Computed values

Sc2Cu2Bi in P4/mbm by r2SCAN meta-GGA => n(Bi 6p) per atom summed over filled states 4.0, bismuth 6p band centre (filled states only, Fermi level at zero) -3.41 eV
Zr(PO4)F in C2/c by r2SCAN meta-GGA => electron effective mass m* 2.10 m_e
Sr2CaSe3 in Immm by r2SCAN+rVV10 => rate of change of the band gap with pressure -44.7 meV/GPa, calculated dE_g/d ln V 2.18 eV, calculated logarithmic volume derivative of the minimum direct bandgap 1.47 eV, bulk modulus B 48.7 GPa
MoOSeCl7 in P-1 by HSE06 hybrid DFT => calculated bandgap 2.66 eV
ScPdZnIn in F-43m by r2SCAN meta-GGA => nearest-neighbour bond length d(Pd–In) 2.83 Å, nearest-neighbour bond length d(Sc–Pd) 2.83 Å, nearest-neighbour bond length d(Sc–Zn) 2.83 Å
FePt4 in I4/m, (231) surface by r2SCAN meta-GGA => vacuum work function 5.15 eV
ScSbO3 in R-3 by HSE06 hybrid DFT => calculated bandgap 3.98 eV
MgCd5O6 in P31m by DFT (PBEsol) => cell volume per atom 15.3 A^3/atom
Sr2CuGa7 in P-4m2 by r2SCAN meta-GGA => intrinsic resistivity at 300 K 32.0 μΩ-cm
amorphous Si0.68Ge0.32O2 by r2SCAN+rVV10 (remark: a learned potential made the glass) => mass per unit volume 2.668 g/cm^3, elastic modulus (E) 58.603 GPa, average cation coordination 4.025, avg. bond length 1.661 Å, ΔEf -2.568 eV/atom
Sr2Pd3Sb2As in Immm by r2SCAN meta-GGA => density of states at the Fermi energy 0.29 per eV per atom
Sr3BiN in P6_3/mmc by r2SCAN and r2SCAN+rVV10 => static relative permittivity 22.8
SnGeSi2 in I-42d by HSE06 + SOC => intrinsic σ/τ at 600 K 0.00051 ×10¹⁸ per Ω m s, intrinsic σ/τ at 900 K 0.026 ×10¹⁸ per Ω m s
Pd(111) on a LiCl(110) substrate by r2SCAN+rVV10 with HSE06 band edges => electron Schottky barrier 4.32 eV
delafossite PtCoO2(0001) on top of hexagonal CaIn2P2(0001) by r2SCAN+rVV10 (remark: this method failed a lab check: work of separation) => work of separation W_sep 3.71 J/m^2
Na3GdI3Br3 in R3 by r2SCAN+rVV10 => electron effective mass mn* (density of states) 31 m_e, effective conduction band density of states (300 K) 4.4e+21 cm^-3, E(next same-spin CB) − E(lowest CB) 0.03 eV, separation between the spin-up and spin-down conduction band minima 1.03 eV, hole effective mass mp* 2.2 m_e, DOS effective mass m*_DOS (holes) 3.1 m_e
Sc4MgAl3 in P4/mmm by r2SCAN meta-GGA => density of states at the Fermi energy 0.54 per eV per atom
zinc hydrazinecarboxylate in Pc by r2SCAN+rVV10 => one-dimensional r.m.s. amplitude of vibration of zinc atoms at 298 K 0.121 Å, one-dimensional r.m.s. amplitude of vibration of carbon atoms at 298 K 0.113 Å, one-dimensional r.m.s. amplitude of vibration of oxygen atoms at 298 K 0.136 Å, one-dimensional r.m.s. amplitude of vibration of nitrogen atoms at 298 K 0.124 Å, one-dimensional r.m.s. amplitude of vibration of hydrogen atoms at 298 K 0.183 Å
Ba3LaTa3O12 in R3m by HSE06 hybrid DFT => calculated bandgap 4.77 eV
silver(III) oxide in Fdd2, In_{Ag}, 1 in every 12 substituted by DFT (PBEsol) => calculated largest Eg near the Fermi energy 0.425 eV, calculated E_LUMO − E_HOMO 0.425 eV
Mg5Pt6Zn in Cmmm by r2SCAN meta-GGA => plasma frequency 6.74 eV, root-mean-square Fermi velocity 11.5 ×10⁵ m/s, resistivity–mean free path product (ρλ) 12.9 ×10⁻¹⁶ Ω m², minimum unscreened plasma frequency 6.13 eV, largest principal plasma frequency 7.61 eV, electrical resistivity times electron mean free path (ρ·λ) for transport along the best axis 9.90 ×10⁻¹⁶ Ω m²
magnesium zirconate in R-3 by r2SCAN meta-GGA => ΔHf -3.36 eV/atom
UPuFeRu in F-43m by r2SCAN meta-GGA => DOS at EF with SOC 1.06 per eV per atom
MgZnO2 in Pmc2_1, V_{O}, Wyck. 2a, frac. coords. 0 0.16 0.62 by r2SCAN with HSE06 band edges (remark: further charges may be stable) => PL FWHM (300 K, hole capture, initial charge 0) 0.60 eV